Computed values

At the r²SCAN+rVV10 level, MgTeO3·6H2O in R3, rhombohedral shows a mean Bader charge (Mg) of 1.78 e, a mean Bader charge (H) of 0.64 e, a mean Bader charge (Te) of 2.31 e and a mean Bader charge (O) of -1.31 e.

According to r²SCAN+rVV10, CsTlSiTe3 in C2/m has a mean Bader charge (Cs) of 0.78 e, a mean Bader charge (Tl) of 0.46 e, a mean Bader charge (Si) of 0.91 e and a mean Bader charge (Te) of -0.72 e.

According to r²SCAN, the Mg-Rh-Pd compound Mg4Rh3Pd in I4/mmm, tetragonal has a mean Bader charge (Mg) of 1.58 e, a mean Bader charge (Rh) of -1.63 e and a mean Bader charge (Pd) of -1.45 e.

At the r²SCAN+U level, cesium copper mercury fluoride (Cs3Cu2HgF9) in C2, monoclinic shows a mean Bader charge (Cs) of 0.92 e, a mean Bader charge (Cu) of 1.42 e, a mean Bader charge (Hg) of 1.31 e and a mean Bader charge (F) of -0.77 e.

At the r²SCAN level, barium iron nickel nitride (Ba2FeNi2N2) in Cmce, orthorhombic shows a mean Bader charge (Ba) of 1.26 e, a mean Bader charge (Fe) of 0.39 e, a mean Bader charge (Ni) of 0.03 e and a mean Bader charge (N) of -1.48 e.

At the r²SCAN level, the Hf-Ti-Zn compound Hf2TiZn3 in P4/mmm, tetragonal shows a mean Bader charge (Hf) of 1.06 e, a mean Bader charge (Ti) of 1.08 e and a mean Bader charge (Zn) of -1.06 e.

According to r²SCAN+U, CuCoAs2O7 in P1 has a mean Bader charge (Cu) of 1.29 e, a mean Bader charge (Co) of 1.50 e, a mean Bader charge (As) of 2.85 e and a mean Bader charge (O) of -1.21 e.

According to r²SCAN+rVV10, CsCuHfTe2S in Cmcm, orthorhombic has a mean Bader charge (Cs) of 0.77 e, a mean Bader charge (Cu) of 0.32 e, a mean Bader charge (Hf) of 1.97 e, a mean Bader charge (Te) of -0.95 e and a mean Bader charge (S) of -1.16 e.

According to r²SCAN, yttrium silver antimonide (YAgSb2) in P4/nmm, tetragonal has a mean Bader charge (Y) of 1.69 e, a mean Bader charge (Ag) of -0.14 e and a mean Bader charge (Sb) of -0.77 e.

According to r²SCAN, the Sr-Mg-Al compound Sr2Mg5Al5 in Pmmm, orthorhombic has a mean Bader charge (Sr) of 1.27 e, a mean Bader charge (Mg) of 1.23 e and a mean Bader charge (Al) of -1.74 e.

At the r²SCAN level, BaIr5Si3 in Cmcm shows a mean Bader charge (Ba) of 1.31 e, a mean Bader charge (Ir) of -0.93 e and a mean Bader charge (Si) of 1.12 e.

According to r²SCAN, Ba6CmO8 in Fm-3m, cubic has a mean Bader charge (Ba) of 1.51 e, a mean Bader charge (Cm) of 2.19 e and a mean Bader charge (O) of -1.41 e.

According to r²SCAN, barium palladium bismuth arsenide (BaPd2BiAs) in P21/m, monoclinic has a mean Bader charge (Ba) of 1.31 e, a mean Bader charge (Pd) of -0.45 e, a mean Bader charge (Bi) of -0.04 e and a mean Bader charge (As) of -0.36 e.

At the r²SCAN level, calcium copper silicide (CaCuSi2) in P21/m, monoclinic shows a mean Bader charge (Ca) of 1.38 e, a mean Bader charge (Cu) of -0.42 e and a mean Bader charge (Si) of -0.48 e.

At the r²SCAN level, the Sc-Ti-Cu compound ScTiCu in P4/nmm, tetragonal shows a mean Bader charge (Sc) of 0.92 e and a mean Bader charge (Cu) of -1.55 e.

According to r²SCAN, the Er-Cu-In compound ErCuIn in P-62m, hexagonal has a mean Bader charge (Er) of 1.51 e, a mean Bader charge (Cu) of -1.03 e and a mean Bader charge (In) of -0.48 e.